{"formula": "Be(NH2)2", "sg": "Ibam", "xc": "r2SCAN+D3", "volume of the conventional unit cell [Å³]": 202.2, "number of formula units Z": 4}
{"formula": "CaSr2BaTe4", "sg": "P2/m", "xc": "PBEsol", "volume of the conventional unit cell [Å³]": 290.8, "number of formula units Z": 1, "volume per atom [Å³]": 36.35}
{"formula": "WZr4N4", "sg": "I4/m", "xc": "PET-OMAD-S (machine-learned potential)", "volume of the conventional unit cell [Å³]": 223.4, "number of atoms in the cell": 18}
{"formula": "TlZn4Cu5", "sg": "P4/mmm", "xc": "r2SCAN", "volume of the conventional unit cell (Z = 1) [Å³]": 136.3}
{"formula": "hexagonal diamond Si", "sg": "P63/mmc", "xc": "r2SCAN", "volume of the conventional unit cell (4 atoms) [Å³]": 80.47, "volume per atom [Å³]": 20.12}
{"formula": "ordered CaZr0.5Ti0.5O3", "sg": "I4/m", "xc": "PBE", "volume of the conventional unit cell (20 atoms) [Å³]": 250.6, "volume per atom [Å³]": 12.53}
{"formula": "Zn2GaZr", "sg": "I4/mmm", "xc": "r2SCAN-L", "volume of the conventional unit cell (Z = 2) [Å³]": 136.0}
{"formula": "BiLiO2", "sg": "C2/c", "xc": "r2SCANh", "volume of the conventional unit cell [Å³]": 243.2, "number of atoms in the cell": 16}
{"formula": "MgHgTe2", "sg": "Fdd2", "xc": "SevenNet-0 (machine-learned potential)", "volume of the conventional unit cell (32 atoms) [Å³]": 1144}
{"formula": "LuHCl", "sg": "R-3m", "xc": "vdW-DF-cx", "volume of the conventional unit cell (hexagonal axes) [Å³]": 300.7, "number of atoms in the cell": 18, "volume per atom [Å³]": 16.71}
{"formula": "InBNP", "sg": "P3m1", "xc": "LDA", "volume of the conventional unit cell (Z = 1) [Å³]": 53.30}
{"formula": "W2VN3", "sg": "C2/m", "xc": "SevenNet-0 (machine-learned potential)", "remark": "doubtful: it relaxed to a cell whose proportions differ from the given one's by over 8%", "volume of the conventional unit cell (Z = 2) [Å³]": 118.6}
{"formula": "Mg5Ca6Sr", "sg": "Cmmm", "xc": "r2SCAN", "volume of the conventional unit cell (Z = 2) [Å³]": 813.4}
{"formula": "Al3Cu2NiZr3", "sg": "P-62m", "xc": "r2SCAN", "volume of the conventional unit cell [Å³]": 146.3, "number of atoms in the cell": 9}
{"formula": "ZnSc2B6", "sg": "Cmmm", "xc": "r2SCAN", "volume of the conventional unit cell [Å³]": 347.8, "number of atoms in the cell": 36, "volume per atom [Å³]": 9.660}
{"formula": "Al2Na3As3", "sg": "Pmmn", "xc": "r2SCAN", "volume of the conventional unit cell [Å³]": 355.7, "number of formula units Z": 2}